Calculated properties

the CeS2 (100) surface [P4/nmm, No. 129] (d_slab = 4.0 Å) was studied in r2SCAN, where its E_vac − E_VBM equals 7.03 eV.
Within PET-OMat-S (machine-learned potential), NbV5 [Cmmm] is found to have an arithmetic mean of the Voigt and Reuss shear moduli of 13.45 GPa, a Young's modulus E in the Hill approximation of 39.26 GPa, a polycrystalline Poisson's ratio ν (Hill average) of 0.460, an aggregate compressional wave velocity V_P of 5.178 km s⁻¹, an aggregate shear-wave velocity V_S of 1.416 km s⁻¹ and a Debye temperature Θ_D from the average sound velocity of 197.9 K.
Within r2SCAN, Pt3Rh5 [P4/mmm, No. 123] is found to have an intraband plasma frequency of 7.42 eV, a square root of the mean-square Fermi velocity of 4.61 ×10⁵ m/s, a figure of merit ρ_0λ of 4.47 ×10⁻¹⁶ Ω m², a smallest principal plasma frequency of 6.75 eV, a maximum plasma frequency of 7.73 eV and a best-axis ρλ of 4.01 ×10⁻¹⁶ Ω m².
Within rev-vdW-DF2, Nb2C [P-3m1, No. 164] is found to have a net magnetic moment μ of 0.00 μB/atom.
Within r2SCAN, orthorhombic Cu2GeSe3 [Imm2, No. 44] is found to have a band center ε_4p − E_F of occupied Se states of -4.09 eV.
Within r2SCAN, InRuCa2N [P4/mmm, No. 123] (remark: metallic, and in good metals electrons carry most of the heat) is found to have a B/G ratio of 1.71, a longitudinal sound velocity of 5.31 km s⁻¹, a transverse sound velocity of 3.05 km s⁻¹, a Debye velocity of 3.38 km s⁻¹, a T_Debye of 374 K and a theoretical minimum κ_L of 0.87 W/(m·K).
Within HSE06, Pb5Cu2Se6 [R-3m] is found to have a formation enthalpy of -0.51 eV/atom.
Within PBEsol+SOC, the Hg2U (10-10) surface [P6/mmm, No. 191] (d_slab = 8.8 Å) is found to have a D(E) averaged from about 0.2 eV below to about 0.2 eV above E_F of 1.992 states/eV per atom, a maximum spin magnetic moment on a single atom of 2.782 μ_B and a maximum magnitude of the site-projected orbital moment of 2.110 μ_B.
Within r2SCAN, AlScO3 [Pnma, No. 62] is found to have a mean atomic volume of 11.2 Å^3/atom.
Sn3CaBa [Cmcm, No. 63] was studied in r2SCAN, where its ρ × λ (worst axis) equals 95.5 ×10⁻¹⁶ Ω m².
AgYBaTe2S [Cmcm, No. 63] was studied in r2SCAN+rVV10, where its silver 4d occupation number per atom equals 9.8, its band center ε_4d − E_VBM of occupied Ag states equals -4.14 eV, its barium 5p occupation number per atom equals 6.0, its band center ε_5p − E_VBM of occupied Ba states equals -13.16 eV, its yttrium 4d occupation number per atom equals 1.9 and its tellurium 5s occupation number per atom equals 1.8.
Pu2CrLi3S6 [C2/m, No. 12] was studied in r2SCAN, where its average Bader charge of Li equals 0.91 e, its average Bader charge of Cr equals 1.42 e, its average Bader charge of Pu equals 1.80 e and its average Bader charge of S equals -1.29 e.